Simulation summary

Crystal, Space group, Theory, Result
Au2La13, #2, DFT-r2SCAN, Bader volume averaged over La sites 34.8 Å³; Bader volume averaged over Au sites 36.2 Å³
As4Ba3Si, #62, r²SCAN+rVV10, Bader volume averaged over Ba sites 28.4 Å³; Bader volume averaged over Si sites 14.7 Å³; Bader volume averaged over As sites 34.2 Å³
CaPd5Sb2, #71, DFT-r2SCAN, Bader volume averaged over Ca sites 14.7 Å³; Bader volume averaged over Pd sites 19.7 Å³; Bader volume averaged over Sb sites 21.4 Å³
Mg2O3Zn, #9, DFT-r2SCAN, Bader volume averaged over Mg sites 5.0 Å³; Bader volume averaged over Zn sites 11.0 Å³; Bader volume averaged over O sites 16.6 Å³